RbGdMnTe3 (Cmcm) / r2SCAN+rVV10 / modulus of the gadolinium nuclear quadrupole coupling e²Qq/h: 168 MHz / frequency of the uppermost Gd NQR line: 84.3 MHz / zz component of the Mn electric-field-gradient tensor in its principal axis system: -2.42 ×10²¹ V/m² / (V_xx − V_yy)/V_zz at the Mn site: 0.19 / modulus of the manganese nuclear quadrupole coupling e²Qq/h: 19.3 MHz / frequency of the uppermost Mn NQR line: 5.75 MHz
cobalt diphosphide (CoP2) (#14), sulfur incorporated on the phosphorus sublattice, at (0.34, 0.63, 0.13), Wyckoff 4e, for the growth condition that minimizes the defect's E_f / r2SCAN with HSE06 band edges / defect formation energy at the valence band maximum (q = +1): -0.20 eV / defect formation energy at the valence band maximum (q = 0): 0.55 eV
Mg2SnS4 (Pnma) / r2SCAN / r2SCAN-BTE κ_l ∥ a at 300 K: 1.90 W/m·K / r2SCAN lattice thermal conductivity κ_L in the b direction at 300 K from the phonon Boltzmann equation: 2.85 W/m·K / c-axis κ_lat at 300 K from first-principles Boltzmann transport (r²SCAN): 3.45 W/m·K / Λ_50 at 300 K (phonon BTE, r2SCAN): 31.7 nm / isotopically pure average lattice thermal conductivity at 300 K (r2SCAN, BTE): 2.78 W/m·K / 4ph share of heat-carrying phonon scattering at T = 300 K in r2SCAN: 6.47 %
PuAgCs2I6 (#12) / r2SCAN+U / first-neighbor distance r(Ag–I): 3.00 Å / first-neighbor distance r(Pu–I): 3.10 Å / first-neighbor distance r(Cs–I): 4.01 Å
PdCo2Se4 (#12) / HSE06 / theoretical VBM–CBM gap: 0.00 eV
NaIn2TiBr6 (P-1) / r2SCAN+U+rVV10 / hole eff. mass (2° from a): 1.6 m_e / hole mass along an axis tilted 23° from [01−1]: 10 m_e / hole effective mass at 12° from the normal to the ac plane: 24 m_e
Sr4GeS5 (#79), 2 GPa / HSE06 / theoretical lowest direct bandgap: 3.447 eV
GaN channel with an amorphous Ca0.7Ti0.3O1.3 dielectric / r2SCAN with hybrid band edges (remark: a learned potential made the glass; this method failed a lab check: barrier for electrons) / electron injection barrier: 1.61 eV
In4Mg4La5 (#87) / r2SCAN / J_s: 0.076 T / electron spin polarisation at ε_F: 38 %
Mn2Ba3O6 (#139), at a temperature of 300 K / r2SCAN+U / frequency below which phonons contribute 50% of κ_L in 100 nm grains: 76 cm-1 / frequency below which phonons contribute 90% of κ_L in 100 nm grains: 295 cm-1
Hf2Lu4Na3RbO12 (#12) / r2SCAN / bulk elastic modulus: 63 GPa
bismuth tungsten oxide (Bi2WO6) (#41) / G0W0@r2SCAN / theoretical E_g^G₀W₀: 3.43 eV
Ga3Mo2Nb4C3 (#15) / r2SCAN / electronic density of states at the Fermi level N(E_F): 0.45 per eV per atom
Hg2LiBSe4 (#82), ε_biax = +3% in the (001) plane, all other strains zero / PBE0 / theoretical VBM–CBM gap: 1.96 eV
CaAgLiCl4 (#74) / r2SCAN / zz component of the Li electric-field-gradient tensor in its principal axis system: 0.044 ×10²¹ V/m² / (V_xx − V_yy)/V_zz at the Li site: 0.01 / modulus of the lithium nuclear quadrupole coupling e²Qq/h: 0.042 MHz / frequency of the uppermost Li NQR line: 0.021 MHz / zz component of the Ag electric-field-gradient tensor in its principal axis system: -5.82 ×10²¹ V/m² / (V_xx − V_yy)/V_zz at the Ag site: 0.53
Sr3SbI3 (Pm-3m) / r2SCAN+rVV10 / atomic volume: 41.8 A^3/atom
AlSb/InAs0.125P0.5Sb0.375 interface, (001) orientation, at the in-plane lattice constant of InAs / HSE06 + spin-orbit coupling / CBO (InAs0.125P0.5Sb0.375 relative to AlSb): -0.960 eV / VBO (AlSb relative to InAs0.125P0.5Sb0.375): -0.010 eV / theoretical band gap of AlSb: 1.419 eV / theoretical band gap of InAs0.125P0.5Sb0.375: 0.449 eV
Rh4CrMo (#38) / r2SCAN / modulus of the chromium nuclear quadrupole coupling e²Qq/h: 1.52 MHz / frequency of the uppermost Cr NQR line: 0.863 MHz
InGaS2Se (Cmc21) / r2SCAN+D3(BJ)-ATM / hole effective mass (harmonic mean over directions): 0.867 m_e
Cu4PdDy (#216), (111) surface / r2SCAN / surface energy per unit area: 1.55 J m-2
In3AlPd2 (#224) / r2SCAN / formation energy per atom: -0.46 eV per atom
Ga3InSe4Te2 (#8), sulfur incorporated on the tellurium sublattice (next to 3 Ga), 25% S-doped / HSE06 / unit-cell edge length a: 13.23 Å / b-axis length: 4.004 Å / cell parameter along the c axis: 11.83 Å / average distance from the dopant site to its 3 nearest neighbors: 2.364 Å / atomic volume change ΔΩ/Ω_0: -3.059 %
GaAgGeSe4 (#82) / r2SCAN+rVV10 / E_hull: 0.0 meV per atom / E_coh: 3.45 eV per atom / density: 5.41 g cm⁻³ [measured: GaAgGeSe4 (tetragonal, I-42d): density 5.389 g/cm³ (calculated from X-ray cell)]
strontium pyrotantalate (Sr2Ta2O7) (#63), (010) surface / r2SCAN / surface energy per unit area: 0.55 J m-2
Al2PAs (Pmn21) / r2SCAN+D4+SOC (remark: doubtful: it includes the strain energy of another functional's geometry) / formation energy per atom: -0.67 eV per atom
germanium(II) sulfide (GeS) (#186) / r2SCAN+rVV10 / elastic modulus c11: 87.7 GPa / elastic modulus c12: 25.2 GPa / elastic modulus c13: 16.4 GPa / elastic modulus c33: 17.5 GPa / elastic modulus c44: 10.0 GPa
Ca4P6O19 (#2) / r2SCAN / atomic volume: 12.9 A^3/atom
Y4SiTe2Se (#10) / r2SCAN+rVV10 / shear modulus: 44.4 GPa / Young modulus: 110 GPa / Poisson's ratio: 0.24 / density: 5.58 g cm⁻³ / bulk modulus of elasticity: 70.8 GPa / universal anisotropy index A^U: 1.0
Zr8C5N3 (#166) / r2SCAN / Im ε_inter at ħω = 0.5 eV: 9.3 / Im ε_inter at ħω = 0.75 eV: 3.6 / Im ε_inter at ħω = 1 eV: 4.1 / Im ε_inter at ħω = 1.25 eV: 3.1 / Im ε_inter at ħω = 1.5 eV: 3.6 / Im ε_inter at ħω = 2 eV: 3.9
Ti2CrCoRh2Al2 (P-4m2) / r2SCAN / modulus of the chromium nuclear quadrupole coupling e²Qq/h: 2.98 MHz / frequency of the uppermost Cr NQR line: 1.49 MHz / zz component of the Co electric-field-gradient tensor in its principal axis system: -0.14 ×10²¹ V/m² / (V_xx − V_yy)/V_zz at the Co site: 0.00 / modulus of the cobalt nuclear quadrupole coupling e²Qq/h: 1.39 MHz / frequency of the uppermost Co NQR line: 0.297 MHz
WCrSr2O6 (#139) / r2SCAN+U (remark: has imaginary modes) / frequency of the most unstable phonon mode: -96 cm-1 / upper limit of the phonon spectrum: 872 cm-1
Ca2NiRh3Ga4 (P-4m2) / r2SCAN / Im ε_inter at ħω = 3 eV: 9.2 / Im ε_inter at ħω = 5 eV: 4.3